First-principles data

GaZr4GeC2 (P-6m2), Zr_{i}[0] center, supercell size: 32 atoms, reference: pure elements by r2SCAN+SOC (remark: doubtful: it includes the strain energy of another functional's geometry) → energy of formation 1.01 eV
ilmenite-type LiAsO3, at 300 kelvin by DFT-r2SCAN → median vg of heat-carrying phonons along the κ_max direction 3.9 km s⁻¹, median phonon lifetime (heat-carrying modes, κ_max direction) 11 ps